Computed values

We ran DFT-HSE06 on Ag2Au (I4/mmm, no. 139) (constrained to the Pd2Au lattice) and found that its lowest optical-branch frequency at the BZ center (negative for an imaginary mode) is 94.97 1/cm. When ZnRh2NiC (P4/mmm) is calculated with DFT-HSE06, the lowest optical-branch frequency at the BZ center (negative for an imaginary mode) is 105.3 1/cm. When Br4O4Sc3V (Fmm2, no. 42) is calculated with r²SCAN+D3(BJ), the lowest optical-branch frequency at the BZ center (negative for an imaginary mode) is 49.35 1/cm. When VS2 (P63mc) is calculated with r²SCAN+rVV10 (remark: not the ground state; doubtful), the lowest optical-branch frequency at the BZ center (negative for an imaginary mode) is 31.00 1/cm. When KO2Tl (P63/mmc, no. 194) is calculated with DFT-PBEsol, the lowest optical-branch frequency at the BZ center (negative for an imaginary mode) is 38.94 1/cm. When cerium oxyselenide (P-3m1, no. 164) is calculated with MACE-MPA-0 (machine-learned potential), the lowest optical-branch frequency at the BZ center (negative for an imaginary mode) is 99.46 1/cm. When Ca2F6Sr (P-31m, no. 162) ((0001) biaxial strain, ε = -0.8%) is calculated with DFT-PBEsol, the lowest optical-branch frequency at the BZ center (negative for an imaginary mode) is 78.64 1/cm. We ran DFT-r2SCAN on As2MgO6 (C2/m, no. 12) and found that its lowest optical-branch frequency at the BZ center (negative for an imaginary mode) is 87.24 1/cm, its one-third of the trace of the high-frequency dielectric tensor is 3.183 and its static refractive index n(0) averaged over directions is 1.784. We ran PET-OMat-S (machine-learned potential) on DyN3Zr2 (P-3m1, no. 164) and found that its lowest optical-branch frequency at the BZ center (negative for an imaginary mode) is 117.8 1/cm. We ran rVV10 on Cu2SiO3 (Cmc21) (-0.8% biaxial strain in the (100) plane) and found that its lowest optical-branch frequency at the BZ center (negative for an imaginary mode) is 58.37 1/cm. We ran DFT-r2SCAN on 3C-SiC (F-43m) (+0.5% biaxial strain in the (110) plane) and found that its lowest optical-branch frequency at the BZ center (negative for an imaginary mode) is 786.2 1/cm. When B2Ru2Tb (I4/mmm, no. 139) (uniaxial [110] strain of -1%) is calculated with DFT-r2SCAN, the lowest optical-branch frequency at the BZ center (negative for an imaginary mode) is 90.89 1/cm. We ran rev-vdW-DF2 on zirconium(IV) sulfide (R-3m, no. 166) (P = 1.5 GPa) and found that its lowest optical-branch frequency at the BZ center (negative for an imaginary mode) is 154.1 1/cm. When Li2NaSb (Amm2, no. 38) is calculated with DFT-PBEsol, the lowest optical-branch frequency at the BZ center (negative for an imaginary mode) is 15.74 1/cm. When La3LuO6 (P3m1) (+3.6% uniaxial strain along [0001]) is calculated with r²SCAN+D3(BJ), the lowest optical-branch frequency at the BZ center (negative for an imaginary mode) is 53.84 1/cm, the one-third of the trace of the high-frequency dielectric tensor is 4.385, the static refractive index n(0) averaged over directions is 2.094 and the birefringence Δn (ne − no) is -0.050. When Cu2MgSc (P4/mmm, no. 123) is calculated with PET-OMat-S (machine-learned potential), the lowest optical-branch frequency at the BZ center (negative for an imaginary mode) is 114.5 1/cm. When TaTiW (Amm2, no. 38) is calculated with EAM (force field), the lowest optical-branch frequency at the BZ center (negative for an imaginary mode) is 59.34 1/cm. When BaNa2S2Se2Sn (C2, no. 5) is calculated with DFT-r2SCAN, the lowest optical-branch frequency at the BZ center (negative for an imaginary mode) is 59.84 1/cm. When CrTa4 (R-3m, no. 166) is calculated with DFT-PBEsol, the lowest optical-branch frequency at the BZ center (negative for an imaginary mode) is 125.2 1/cm. We ran PET-OMat-S (machine-learned potential) on barium indium tantalate (Fm-3m, no. 225) and found that its lowest optical-branch frequency at the BZ center (negative for an imaginary mode) is 60.38 1/cm. When CdMg3Zn (Imm2, no. 44) (P = 1.5 GPa) is calculated with DFT-r2SCAN, the lowest optical-branch frequency at the BZ center (negative for an imaginary mode) is 39.50 1/cm. When Mg3O8Sn2Zn (P-3m1, no. 164) is calculated with rigid-ion Morse (force field), the lowest optical-branch frequency at the BZ center (negative for an imaginary mode) is -149.8 1/cm. We ran PET-MAD-S 1.6 (machine-learned potential) on IrLiS2 (P-3m1, no. 164) and found that its lowest optical-branch frequency at the BZ center (negative for an imaginary mode) is 203.4 1/cm. When Ir2RhV (P4/mmm, no. 123) ((110) biaxial strain, ε = +2%) is calculated with PET-OMAD-S (machine-learned potential), the lowest optical-branch frequency at the BZ center (negative for an imaginary mode) is 90.70 1/cm. We ran DFT-PBEsol on Pb3SnS4 (R-3m) and found that its lowest optical-branch frequency at the BZ center (negative for an imaginary mode) is 39.85 1/cm. When PbSn2S2Se (Cmc21) is calculated with DFT-HSE06, the lowest optical-branch frequency at the BZ center (negative for an imaginary mode) is 36.01 1/cm. When Ba2H3Br (P-3m1) (on the lattice of Ba2H3I) is calculated with DFT-PBEsol, the lowest optical-branch frequency at the BZ center (negative for an imaginary mode) is 59.92 1/cm, the one-third of the trace of the high-frequency dielectric tensor is 4.360, the static refractive index n(0) averaged over directions is 2.088 and the birefringence Δn (ne − no) is -0.132. When GaIr2Mn (P4/mmm, no. 123) is calculated with MACE-MPA-0 (machine-learned potential), the lowest optical-branch frequency at the BZ center (negative for an imaginary mode) is 100.1 1/cm. When LaNO2Sc2 (P-3m1, no. 164) is calculated with DFT-PBEsol, the lowest optical-branch frequency at the BZ center (negative for an imaginary mode) is 128.8 1/cm. When full-Heusler TiFe2Ge (Fm-3m) (on the lattice of TiFe2Si) is calculated with DFT-r2SCAN, the lowest optical-branch frequency at the BZ center (negative for an imaginary mode) is 270.4 1/cm. When Ni5Pt4 (I4/mmm, no. 139) is calculated with EAM (force field), the lowest optical-branch frequency at the BZ center (negative for an imaginary mode) is 88.87 1/cm. When Ca3AlAsO3 (P63/mmc) is calculated with DFT-r2SCAN, the lowest optical-branch frequency at the BZ center (negative for an imaginary mode) is -198.0 1/cm, the one-third of the trace of the high-frequency dielectric tensor is 5.441 and the static refractive index n(0) averaged over directions is 2.333.